First-principles data

r2SCAN meta-GGA gives Zn11CaSi (C2/m, no. 12) a unit cell volume (26 atoms) of 400.1 Å³.

SCAN gives C15 Rh2La a unit cell volume of 442.8 Å³ and a number of atoms in the cell of 24.

r2SCAN meta-GGA predicts that Cu2Ni (Immm, no. 71) has a unit cell volume (Z = 2) of 66.40 Å³ and a volume per atom of 11.07 Å³.

r2SCAN meta-GGA gives MgPbTeO6 (P321, no. 150) a cell volume (27 atoms) of 322.4 Å³.

DFT (PBEsol) gives Co2Ta (P-1, no. 2) a unit-cell volume of 74.14 Å³, a number of formula units Z of 2 and a volume per atom of 12.36 Å³.

DFT (PBEsol) gives thallium indium diselenide (R3m, no. 160) a unit cell volume (hexagonal axes) of 314.1 Å³ and a number of atoms in the cell of 12.

LAK predicts that skutterudite iridium triantimonide has a volume of the unit cell of 850.6 Å³ and a number of atoms in the cell of 32.

DFT (PBEsol) predicts that In2PtLu (P4/mmm, no. 123) has a volume of the unit cell (4 atoms) of 81.01 Å³ and a volume per atom of 20.25 Å³.

r²SCAN+rVV10 gives Al5Ni2Ta (I4/mmm, no. 139) a unit-cell volume of 218.5 Å³ and a number of atoms in the cell of 16.

PET-MAD-S 1.6 (machine-learned potential) predicts that Cs5Cl4I (P4/mmm, no. 123) has a conventional cell volume of 441.1 Å³ and a number of formula units Z of 1.

HSE06+D3(BJ) gives P3Cl (Cmc21) a volume of the conventional unit cell of 300.6 Å³, a number of atoms in the cell of 16 and a volume per atom of 18.79 Å³.

r²SCAN+rVV10 predicts that Nb2Cs5S4Br9 (Immm, no. 71) has a unit cell volume of 1344 Å³ and a number of formula units Z of 2.

PBE+U predicts that NbVCa2O6 (P21/m, no. 11) has a cell volume V of 243.0 Å³ and a number of atoms in the cell of 20.

r2SCAN meta-GGA predicts that TiSnO4 (Cm) has a unit-cell volume (Z = 6) of 407.2 Å³.

DFT (PBEsol) predicts that Al2FeZr6 (P-62m, no. 189) has a volume of the conventional unit cell of 175.5 Å³ and a number of atoms in the cell of 9.

r²SCAN+U gives VLa2O5 (Pnma, no. 62) a volume of the conventional unit cell (32 atoms) of 491.8 Å³.